Calculated properties

HSE predicts that La1 Mo1 N3 (Pna21) has a calculated direct band gap of 1.73 eV.